* Hf3CTe [Cmcm]: r2SCAN meta-GGA imaginary dielectric function ε_2 (interband only) at 0.5 eV 53, imaginary dielectric function ε_2 (interband only) at 0.75 eV 58, imaginary dielectric function ε_2 (interband only) at 1 eV 40, imaginary dielectric function ε_2 (interband only) at 1.25 eV 32, imaginary dielectric function ε_2 (interband only) at 1.5 eV 24, imaginary dielectric function ε_2 (interband only) at 2 eV 17
* PdNi3Zr4 [Pmm2]: r2SCAN meta-GGA imaginary dielectric function ε_2 (interband only) at 3 eV 17, imaginary dielectric function ε_2 (interband only) at 5 eV 9.8